Calculated properties

* Mg2 Nb2 O8 V1 (space group C2/c): r2SCAN+U single-crystal elastic constant C46 4.3 GPa
* Ca1 Lu2 S4 (space group Pnma): r2SCAN meta-GGA single-crystal elastic constant C11 117 GPa, single-crystal elastic constant C12 40.6 GPa, single-crystal elastic constant C13 51.7 GPa, single-crystal elastic constant C22 154 GPa, single-crystal elastic constant C23 33.9 GPa, single-crystal elastic constant C33 116 GPa
* B2 H11 Li1 N2 (space group P2₁/c): r2SCAN+rVV10 single-crystal elastic constant C46 -1.4 GPa
* Ba2SrUO6 (space group P21/c): r2SCAN meta-GGA single-crystal elastic constant C11 157 GPa, single-crystal elastic constant C12 78.9 GPa, single-crystal elastic constant C13 74.4 GPa, single-crystal elastic constant C22 143 GPa, single-crystal elastic constant C23 61.3 GPa, single-crystal elastic constant C33 153 GPa
* Cr3 Mn3 O16 W2 (space group P1): r2SCAN+U single-crystal elastic constant C24 2.0 GPa, single-crystal elastic constant C25 4.1 GPa, single-crystal elastic constant C26 -8.5 GPa, single-crystal elastic constant C34 1.3 GPa, single-crystal elastic constant C35 0.2 GPa, single-crystal elastic constant C36 -1.0 GPa
* Rb(H2SeO3)(HSeO3) (space group P212121): r2SCAN meta-GGA single-crystal elastic constant C44 13.8 GPa, single-crystal elastic constant C55 12.0 GPa, single-crystal elastic constant C66 10.8 GPa
* Ca2ZnP2 (space group P21/c): r2SCAN meta-GGA single-crystal elastic constant C11 99.6 GPa, single-crystal elastic constant C12 48.5 GPa, single-crystal elastic constant C13 24.5 GPa, single-crystal elastic constant C22 93.8 GPa, single-crystal elastic constant C23 41.5 GPa, single-crystal elastic constant C33 115 GPa
* Sr2Cu(BO3)2 (space group P21/c): r2SCAN meta-GGA single-crystal elastic constant C46 3.6 GPa
* Ag1 Sb1 Se3 Sn1 (space group P2₁/m): r2SCAN+rVV10 single-crystal elastic constant C44 14.6 GPa, single-crystal elastic constant C55 11.8 GPa, single-crystal elastic constant C66 31.5 GPa, single-crystal elastic constant C15 -10.2 GPa, single-crystal elastic constant C25 -3.7 GPa, single-crystal elastic constant C35 -7.2 GPa
* Ag2 Nb2 O21 P6 (space group P6₃/m): r2SCAN meta-GGA single-crystal elastic constant C11 45.5 GPa, single-crystal elastic constant C12 14.7 GPa, single-crystal elastic constant C13 14.9 GPa, single-crystal elastic constant C33 104 GPa, single-crystal elastic constant C44 27.7 GPa
* Ba1 Ca2 O12 Y6 (space group P6̄): r2SCAN meta-GGA single-crystal elastic constant C11 205 GPa, single-crystal elastic constant C12 73.4 GPa, single-crystal elastic constant C13 78.5 GPa, single-crystal elastic constant C33 285 GPa, single-crystal elastic constant C44 56.1 GPa
* C₉H₈Br₂O₃ (space group P2₁): r2SCAN+rVV10 single-crystal elastic constant C11 21.9 GPa, single-crystal elastic constant C12 12.5 GPa, single-crystal elastic constant C13 12.0 GPa, single-crystal elastic constant C22 29.2 GPa, single-crystal elastic constant C23 7.2 GPa, single-crystal elastic constant C33 28.9 GPa
* Cr1 O5 Sn2 (space group P1̄): r2SCAN+U single-crystal elastic constant C11 235 GPa, single-crystal elastic constant C12 158 GPa, single-crystal elastic constant C13 92.5 GPa, single-crystal elastic constant C22 240 GPa, single-crystal elastic constant C23 121 GPa, single-crystal elastic constant C33 229 GPa
* elpasolite K2NaScF6 (space group Fm-3m): r2SCAN meta-GGA single-crystal elastic constant C11 101 GPa, single-crystal elastic constant C12 21.2 GPa, single-crystal elastic constant C44 21.9 GPa
* Fe5Co (space group C2/m): r2SCAN meta-GGA single-crystal elastic constant C11 268 GPa, single-crystal elastic constant C12 151 GPa, single-crystal elastic constant C13 123 GPa, single-crystal elastic constant C22 261 GPa, single-crystal elastic constant C23 148 GPa, single-crystal elastic constant C33 293 GPa
* ordered Sn₀.₂₅Ge₀.₇₅Se (space group Pm): r2SCAN+rVV10 single-crystal elastic constant C46 1.8 GPa